With DFT (PBEsol), we obtain for Co$_{2}$Mg$_{3}$Y$_{2}$ in #10 a unit cell volume (Z = 1) of 146.9 Å³.

Calculations on AlF$_{6}$K$_{3}$ in #87 with PET-MAD-S 1.6+D3(BJ) (machine-learned potential) yield a cell volume (20 atoms) of 302.6 Å³.

Calculations on CoHfIrZn in #216 with r2SCAN meta-GGA yield a cell volume V (Z = 4) of 235.0 Å³ and a volume per atom of 14.69 Å³.

Calculations on β-PtTi with r²SCAN+rVV10 yield a volume of the conventional unit cell (Z = 1) of 31.41 Å³.

Calculations on C$_{4}$H$_{8}$N$_{2}$O$_{4}$ in #12 with HSE06+D3(BJ) yield a cell volume V (Z = 2) of 335.5 Å³.

Calculations on HoPdSb in #216 with r2SCAN meta-GGA yield a unit-cell volume (12 atoms) of 279.2 Å³.

With PET-OMat-S (machine-learned potential), we obtain for B2 CuPd in #221 a volume of the unit cell of 27.24 Å³, a number of formula units Z of 1 and a volume per atom of 13.62 Å³.

With HSE06 hybrid DFT, we obtain for GeMn$_{4}$Os in #65 (remark: doubtful) a cell volume V of 190.0 Å³, a number of atoms in the cell of 12 and a volume per atom of 15.83 Å³.

Calculations on Mg3P2 in P-3m1 with r2SCAN meta-GGA yield a volume of the conventional unit cell (Z = 1) of 97.20 Å³.

With DFT (PBEsol), we obtain for UZn2P2O10 in C2/m, #12 a unit-cell volume of 383.0 Å³ and a number of formula units Z of 2.

With HSE06 hybrid DFT, we obtain for Li3PTeSe3 in Cm a unit cell volume of 392.0 Å³, a number of formula units Z of 2 and a volume per atom of 24.50 Å³.

Calculations on In$_{3}$N$_{7}$Sc$_{3}$Y in #160 with r2SCAN meta-GGA yield a cell volume V (hexagonal axes, 42 atoms) of 519.2 Å³ and a volume per atom of 12.36 Å³.

Calculations on ordered Ga$_{0.25}$Al$_{0.75}$N in #215 with SevenNet-0 (machine-learned potential) yield a cell volume (8 atoms) of 87.28 Å³.

With r2SCAN meta-GGA, we obtain for Nb$_{2}$O$_{6}$Sr in #12 a unit cell volume of 265.3 Å³ and a number of formula units Z of 2.

Calculations on Ag$_{2}$I$_{4}$S in #87 with optB88-vdW yield a conventional cell volume of 486.8 Å³ and a number of formula units Z of 2.

With PET-OMAD-S (machine-learned potential), we obtain for alpha-Ti in P63/mmc a unit cell volume (2 atoms) of 33.43 Å³.

Calculations on B$_{3}$C$_{6}$I$_{5}$La$_{9}$ in #59 with r2SCAN meta-GGA yield a cell volume V of 1121 Å³ and a number of formula units Z of 2.

With PET-OMAD-S+D3(BJ) (machine-learned potential), we obtain for alpha-quartz SiO2 in P3221 a volume of the conventional unit cell of 111.1 Å³ and a number of atoms in the cell of 9.

Calculations on FSY in #166 with DFT (PBE) yield a unit cell volume (hexagonal axes) of 356.0 Å³ and a number of formula units Z of 6.

Calculations on CuInSn in #99 with DFT (PBEsol) yield a volume of the unit cell of 121.5 Å³ and a number of atoms in the cell of 6.

Calculations on NbSe2 in R-3m with rev-vdW-DF2 yield a volume of the conventional unit cell (hexagonal axes) of 198.9 Å³ and a number of atoms in the cell of 9.

Calculations on As$_{2}$V in #180 with MACE-MPA-0 (machine-learned potential) yield a unit cell volume of 135.8 Å³, a number of atoms in the cell of 9 and a volume per atom of 15.09 Å³.

With HISS, we obtain for CoMnSnZr in #216 a unit cell volume (Z = 4) of 238.0 Å³.

With DFT (PBEsol), we obtain for Al$_{4}$CoNiPt$_{2}$ in #107 a unit cell volume of 208.9 Å³ and a number of formula units Z of 2.